According to r2SCAN+rVV10, Fm-3m LiCl(100) on F-43m ScNiSb(110) has a work of separation of 0.507 J/m², a shortest distance across of 2.64 Å and an interface dipole of -1.28 eV.
According to r2SCAN+rVV10, Au(111) bonded to LiF(001) (remark: this method failed a lab check: a work of adhesion's change between two substrates) has a work of separation of 0.40 J/m², a work of adhesion (at most twice the metal's surface energy) of 0.40 J/m² and a contact angle of 132 degrees.
According to r2SCAN+rVV10, Pnma Sn2S3(001) on Pnma MgB4(100) has a work of separation of 0.46 J/m² and a shortest distance across of 1.96 Å.
At the r2SCAN+rVV10 level, Pt3Sn(111) bonded to SrO(001) (remark: this method failed a lab check: a work of adhesion's change between two substrates) shows a work of separation of 1.23 J/m², a work of adhesion (at most twice the metal's surface energy) of 1.23 J/m² and a contact angle of 106 degrees.
At the r2SCAN+rVV10 level, Zr(0001) on Mo2C(111) (ζ-Fe2N structure) (remark: this method failed its lab check) shows a work of separation of 4.41 J/m², a work of adhesion (at most twice the metal's surface energy) of 3.90 J/m² and a contact angle of 0 degrees.
At the r2SCAN+rVV10 level, Cmcm InBr(010) on Pnma GeS(100) shows a work of separation of 0.366 J/m², a shortest distance across of 3.37 Å and an interface dipole of 0.0372 eV.
At the r2SCAN+rVV10 level, W(110) bonded to LaGaO3(100) (remark: the interface didn't stay intact; this method failed a lab check: a work of adhesion's change between two substrates) shows a work of separation of 2.39 J/m², a work of adhesion (at most twice the metal's surface energy) of 2.39 J/m² and a contact angle of 113 degrees.
According to r2SCAN+rVV10, Fm-3m Ba2MgWO6(110) on F-43m SiGe(110) has a work of separation of 1.38 J/m², a shortest distance across of 1.73 Å and an interface dipole of -1.98 eV.
At the r2SCAN+rVV10 level, Fm-3m SrS(100) on I-42d AgAlSe2(101) shows a work of separation of 0.508 J/m², a shortest distance across of 2.28 Å and an interface dipole of -1.18 eV.
At the r2SCAN+rVV10 level, Fm-3m Ag(100) on P2_13 CoSi(100) shows a work of separation of 2.18 J/m², a shortest distance across of 2.45 Å and a contact potential of -0.33 eV.
According to r2SCAN+rVV10, Pm-3m SrHg(100) on I4/mmm SrO2(001) (remark: this method failed a lab check: work of separation) has a work of separation of 3.77 J/m².
At the r2SCAN+rVV10 level, Pnnm PtO2(010) on Pnma GdAlO3(001) shows a work of separation of 3.34 J/m², a shortest distance across of 1.87 Å and an interface dipole of 2.69 eV.